## tetragonal Au1 Cu2 Ta1 Te4 (P4̄2m)
r²SCAN+rVV10 results
total magnetic moment: 0.00 μB/formula unit

## hexagonal Fe1 Ga3 Mg2 (P6₃/mmc)
DFT (PBEsol) results
remark: another spin order may be lower
magnetic moment: 0.87 μB/formula unit

## Ba2Pt (R-3m)
r²SCAN+rVV10 results
total magnetic moment per formula unit: 0.00 μB

## KNiAs3O9 (P-6c2)
PBE+U results
total spin moment per formula unit: 0.00 μB

## triclinic Br5 In1 Pu1 (P1̄)
r²SCAN+rVV10 results
total magnetic moment: 0.00 μB per formula unit

## orthorhombic Hf1 O8 Ta1 Ti2 (Imm2)
WC results
remark: another spin order may be lower
magnetic moment per formula unit: 1.00 μB

## tetragonal Mn1 Ru3 Sn6 (P4̄c2)
DFT (PBE) results
total spin moment: 0.00 μB per formula unit

## monoclinic Cd1 Cl5 In1 Mn1 (C2/c)
r²SCAN+U+rVV10 results
total spin moment per formula unit: 0.00 μB